Sc3IrGe3 (space group Pnma) by r2SCAN → distance between the nearest iridium and germanium atoms 2.44 Å, nearest-neighbour spacing d(Ge–Ge) 2.51 Å, distance between the nearest scandium and germanium atoms 2.73 Å
tetragonal Mg<sub>2</sub>PdSn<sub>2</sub> (space group No. 141) by r2SCAN → ⟨V<sub>Bader</sub>⟩(Mg) 6.8 Å^3, ⟨V<sub>Bader</sub>⟩(Pd) 28.9 Å^3, ⟨V<sub>Bader</sub>⟩(Sn) 32.3 Å^3
orthorhombic YPtGe<sub>2</sub> (space group No. 71) by HSE06+SOC → c-axis electrical conductivity per relaxation time σ/τ of the undoped material at 300 K 220 ×10¹⁸ per Ω m s, c-axis electrical conductivity per relaxation time σ/τ of the undoped material at 600 K 220 ×10¹⁸ per Ω m s, c-axis electrical conductivity per relaxation time σ/τ of the undoped material at 900 K 220 ×10¹⁸ per Ω m s
Nb2NiAs (space group P21/m) by r2SCAN → shear modulus G 94.4 GPa, Young's modulus E 246 GPa, Poisson ratio 0.30, volumetric mass density 8.63 g/cc, hydrostatic bulk modulus 205 GPa, universal anisotropy factor A<sub>U</sub> 0.35
rhombohedral YAuS<sub>2</sub> (space group No. 166), yttrium-site vacancy (VY), in the growth that favours it most by r2SCAN+rVV10 with HSE06 band edges (remark: further charges may be stable) → formation energy at the VBM for charge state -3 6.32 eV
layered perovskite K<sub>2</sub>SrTa<sub>2</sub>O<sub>7</sub> by r2SCAN → ⟨V<sub>Bader</sub>⟩(K) 19.1 Å^3, ⟨V<sub>Bader</sub>⟩(Sr) 15.7 Å^3, ⟨V<sub>Bader</sub>⟩(Ta) 9.0 Å^3, ⟨V<sub>Bader</sub>⟩(O) 14.4 Å^3
trigonal BaCoSiO<sub>6</sub> (space group No. 149) by SevenNet-l3i5 (machine-learned potential) (remark: not the ground state; without LO-TO splitting) → highest phonon wavenumber at q = 0 (without LO–TO splitting) 599 1/cm
monoclinic ReOF<sub>4</sub> (100) surface (space group No. 15), terminated by half a layer of F over F, 2 F, Re, OF, Re and OF by r2SCAN+rVV10 → specific surface energy 0.14 J/m²
Sr2BN2Cl (space group Pnma) by r2SCAN → frequency-pressure slope of the highest phonon mode 10.9 cm-1/GPa, Grüneisen parameter γ<sub>i</sub> of the highest-wavenumber mode 0.35, min. Grüneisen γ (modes ≥ 50 cm-1) -1.0, bulk modulus 57 GPa
monoclinic La<sub>2</sub>O<sub>2</sub>(SO<sub>4</sub>) (space group No. 15), fluorine-on-oxygen substitution (FO), site 8f at 0.25 0.49 0.62 by r2SCAN with HSE06 band edges → E<sub>ZPL</sub> (hole capture, initial charge 0) 5.77 eV, d<sub>FC</sub> (hole capture, initial charge state 0) 1.07 eV, mean energy of the phonons coupled to hole capture by a centre of charge 0 48 meV, lower-bound Huang-Rhys factor for capture of a hole by the defect with charge 0 22.2, classical barrier height E<sub>b</sub> for nonradiative h⁺ capture at q = 0 5.17 eV, emission peak energy for radiative hole capture in charge state 0 4.70 eV
tetragonal La<sub>5</sub>Ir<sub>3</sub> (space group No. 130) by r2SCAN → formation energy per atom -0.73 eV atom⁻¹
monoclinic ZrZn<sub>11</sub>Al (space group No. 12) by r2SCAN → ⟨ε<sub>2</sub>^inter⟩ (800–2500 nm) 32
monoclinic Zn<sub>2</sub>P<sub>2</sub>S<sub>6</sub> (001) surface (space group No. 12), terminated by 3 S over P, from the bulk band edges by r2SCAN+rVV10 → CBM depth below vacuum 3.81 eV
hexagonal Ti<sub>6</sub>FeS<sub>2</sub> (space group No. 189) by r2SCAN → absorption cross section per unit volume of a small sphere in water from 400 to 700 nm 13 μm²/μm³, absorption cross section per unit volume of a small sphere in water from 700 to 1350 nm 3.8 μm²/μm³
FeInO<sub>3</sub> (space group No. 167), random alloy by r2SCAN+U → enthalpy of mixing 44.6 meV per atom, regular-solution interaction parameter 0.446 eV per shared site, total spin moment per atom 0.00 μ_B/atom, volumetric mass density 6.34 g/cc, departure of the cell volume from Vegard's law (positive if larger) 0.6 %
rhombohedral BaTa<sub>2</sub>As<sub>2</sub>O<sub>11</sub> (space group No. 166), +1.5% shear strain between [1-100] and [11-20] by r2SCAN → energy relative to the unstrained structure 0.708 meV per atom, shear stress σ<sub>s</sub> 0.859 GPa
Sr2YGaS5 (space group Cmc21), at 600 K by r2SCAN → phonon thermal conductivity in the a direction inside one 100 nm grain 1.9 W/m·K, lattice contribution to the thermal conductivity along b within one grain of size 100 nm 0.60 W/m·K, intragrain lattice thermal conductivity along c for a grain size of 100 nm 0.75 W/m·K
monoclinic ordered Sr<sub>0.75</sub>Ca<sub>0.25</sub>HfO<sub>3</sub> (space group No. 6), niobium-on-hafnium substitution (NbHf), site 2c at 0.49 0.25 0.97 by r2SCAN with HSE06 band edges (remark: further charges may be stable) → free-to-bound emission linewidth at 300 K (hole capture in charge state 0) 0.71 eV
In3AlSb4 (space group I-42m), In vacancy, site 2a at 0 0 0, in the growth that favours it most by r2SCAN+rVV10 with HSE06 band edges → formation energy at the VBM for charge state +1 2.13 eV, formation energy at the VBM for charge state 0 2.80 eV, formation energy at the VBM for charge state -1 3.10 eV, formation energy at the VBM for charge state -3 3.62 eV
monoclinic Pd<sub>7</sub>InBi<sub>2</sub>Sb<sub>2</sub> (space group No. 12) by r2SCAN → ρ × λ (worst axis) 43.1 ×10⁻¹⁶ Ω m²
cubic Y<sub>2</sub>O<sub>3</sub>, oxygen–fluorine defect pair (O<sub>i</sub>–F<sub>O</sub>) by HSE06 (remark: F_O–O_i(-1) has rearranged away from the named sites) → net spin magnetic moment m<sub>s</sub> at defect charge -1 0 Bohr magnetons
hexagonal Sc<sub>10</sub>PdAg<sub>3</sub> (space group No. 194) by r2SCAN → V/N 21.8 Å³ per atom
orthorhombic PrMnB<sub>4</sub> (100) surface (space group No. 55), terminated by B (out of PrMnB) over B, PrMn (out of PrMnB) and B by r2SCAN → workfunction 3.95 eV
monoclinic CaAl<sub>2</sub>SiO<sub>6</sub> (space group No. 9), electrons by r2SCAN+SOC → highest power factor normalised by the relaxation time at 300 K 2.8 ×10¹⁰ W/(m K² s), highest power factor normalised by the relaxation time at 600 K 7.6 ×10¹⁰ W/(m K² s), highest power factor normalised by the relaxation time at 900 K 14 ×10¹⁰ W/(m K² s)
Fm-3m DyH<sub>2</sub> (111) deposited on Cmcm BaPdS<sub>2</sub> (110) by r2SCAN+rVV10 (remark: this method failed a lab check: work of separation) → W<sub>sep</sub> 1.63 J/m²
tetragonal MnCu<sub>8</sub> (space group No. 139) by r2SCAN → volumetric mass density 8.78 g/cc, formation energy ΔE<sub>cp</sub> relative to the most competing phases 20 meV per atom, atomisation energy per atom 3.82 eV atom⁻¹, electronic density of states at the Fermi level N(E<sub>F</sub>) 0.36 per eV per atom
TiVPtZn (space group F-43m) by r2SCAN → bulk elastic modulus 174 GPa
TiRh2 (space group Cmmm), elements: metals by r2SCAN → lowest energy change on exchanging the positions of two dissimilar atoms 0.96 eV
monoclinic WReS<sub>2</sub>Te<sub>2</sub> (space group No. 8), at 4 GPa by LDA → theoretical bandgap energy 0.00 eV
C17H19N (space group P-1) by r2SCAN+rVV10 → hole effective mass at 5° from the a axis 4.3 mₑ, hole effective mass at 12° from [01−1] 9.6 mₑ
Mg5Pt6In (space group Immm) by r2SCAN → Pt 5d partial density of states at the Fermi level per eV per Pt atom 0.11, In 5s partial density of states at the Fermi level per eV per In atom 0.069, In 5p partial density of states at the Fermi level per eV per In atom 0.34
a-LuO<sub>1.29</sub>N<sub>0.14</sub>/GaN by r2SCAN with hybrid band edges (remark: a learned potential made the glass) → valence band discontinuity (barrier for holes) -0.05 eV